r2SCAN meta-GGA gives orthorhombic Nb1 Re3 Ta4 (Pmmm, No. 47) a magnetic moment of 0.00 μB per formula unit. r2SCAN meta-GGA predicts that B2 cobalt monosilicide has a magnetic moment of 0.93 μB/formula unit. r2SCAN meta-GGA gives hexagonal Ga2 Pu1 (P6/mmm, No. 191) a magnetic moment of 5.78 μB/formula unit. r2SCAN meta-GGA predicts that rhombohedral Li1 Na1 Nb2 O6 (R3, No. 146) has a total magnetization of 0.00 μB per formula unit. r2SCAN meta-GGA predicts that monoclinic Ba1 Bi3 (C2/m, No. 12) has a total magnetic moment per formula unit of 0.00 μB. DFT-LDA predicts that B1 chromium monocarbide has a total spin moment of 0.08 μB/formula unit. r2SCAN meta-GGA gives tetragonal Ac1 As2 Co2 (I4/mmm, No. 139) (remark: the magnetic order is undecided) a total spin moment per formula unit of 2.01 μB. r²SCAN+rVV10 predicts that triclinic As1 B5 N4 (P1, No. 1) has a total magnetic moment per formula unit of 0.00 μB. r2SCAN meta-GGA gives tetragonal Co2 Pd1 Y2 (I4/mmm, No. 139) a total magnetic moment of 0.00 μB/formula unit. r2SCAN meta-GGA gives orthorhombic Fe1 Mo1 O8 Sr4 (Cmmm, No. 65) (remark: another spin order may be lower) a magnetic moment of 4.00 μB/formula unit. GGA-PBEsol gives M-dysprosium orthoniobate (remark: other calculations of this phase find no net moment) a total spin moment per formula unit of 5.00 μB. r²SCAN+D3(BJ) gives hexagonal Se6 Te2 V1 W3 (P-6m2, No. 187) (remark: another spin order may be lower) a total spin moment per formula unit of 1.00 μB. r²SCAN+rVV10 predicts that monoclinic Bi1 Hf2 (C2/m, No. 12) has a net moment of 0.00 μB/formula unit. r2SCAN meta-GGA gives monoclinic Cr1 Mn1 P2 (P2_1/m, No. 11) a net magnetic moment of 0.00 μB per formula unit. r²SCAN+D4 predicts that monoclinic Mo2S3 (dimolybdenum trisulfide) (P2_1/m, No. 11) (remark: the magnetic order is undecided) has a net moment per formula unit of 0.17 μB. r²SCANh predicts that tetragonal Hf2 O6 Ti1 (P4_2/mnm, No. 136) has a total magnetization of 0.00 μB per formula unit. TPSS predicts that tetragonal Fe2 Hf1 O6 Sr1 (P4/mmm, No. 123) (remark: another spin order may be lower) has a total magnetic moment of 2.16 μB per formula unit. HSE06+D3 predicts that triclinic MnVOF5·4H2O (P1, No. 1) (remark: the magnetic order is undecided) has a net moment of 5.0 μB/formula unit. GGA-PBEsol gives antiperovskite tetramanganese nitride (Pm-3m, No. 221) (remark: doubtful) a total spin moment of 1.33 μB/formula unit. r²SCAN+rVV10 gives orthorhombic Ag1 Se4 Ta28 Te4 (Cmmm, No. 65) a total magnetic moment per formula unit of 0.00 μB. GGA-PBEsol gives cubic Co1 Ni2 Ru1 (F-43m, No. 216) (remark: another spin order may be lower) a total magnetic moment of 3.70 μB/formula unit. HSE12s predicts that tetragonal Au1 Fe1 Pd2 (P4/mmm, No. 123) has a magnetic moment per formula unit of 3.81 μB. GGA-PBE gives tetragonal Co1 Mn1 Sn4 (I422, No. 97) (remark: doubtful) a magnetic moment of 0.00 μB/formula unit. v2-sregTM predicts that tetragonal Co1 Fe1 Ga1 Ru1 (P4/nmm, No. 129) (remark: another spin order may be lower) has a net magnetic moment of 4.19 μB per formula unit.